First-principles data

RbYMnTe₃ in #63 by r²SCAN+rVV10 shifted to the HSE06 gap → refractive index along the a axis at 589 nm 2.95, refractive index along the b axis at 589 nm 2.59, c-axis refractive index at 589 nm 3.01
KBa₂CrCl₈ in #2 by r²SCAN+U+rVV10 shifted to the HSE06 gap → n (λ = 589 nm, E at 29° to b) 1.80, n (λ = 589 nm, E at 27° to a) 1.84, refractive index at 589 nm at 24° to the c axis 1.85